Computed values

Formula; Symmetry; Method; net magnetic moment μ [μB/atom]
VAuO3; Pm-3m; DFT (r2SCAN); 0.00
scheelite SrWO4; I41/a; DFT (PBEsol); 0.00